Compound & Space group & Theory & Bulk modulus B0 [GPa] \\
\hline
Co₅Al₃ & P4/mmm, No. 123 & r²SCAN & 183 \\
Fe₂MnPdNi₄ & P4/mmm, No. 123 & GGA-PBEsol & 190 \\
TiNbTe₄ & P2₁/m, No. 11 & r2SCAN+D4 & 31 \\
Ir₂PdZn₄ & I4/mmm, No. 139 & r²SCAN & 172 \\
MgSb2F12 & C2 & r2SCAN+rVV10 & 28 \\
NaGeTaO₅ & C2/c, No. 15 & r²SCAN & 91 \\
Sn2H3CPO3Cl2 & P-1 & r2SCAN+rVV10 & 18 \\
Al₃Se & R3̄m, No. 166 & r²SCAN & 65 \\
ZrPtPb & F-43m & vdW-DF3-opt2 & 130 \\
YHf2Re6 & P63/mmc & r²SCAN & 253 \\
CuAlP₂Se₆ & R3, No. 146 & r2SCAN+rVV10 & 31 \\
Sn₃GeO₈ & Immm, No. 71 & r²SCAN & 213 \\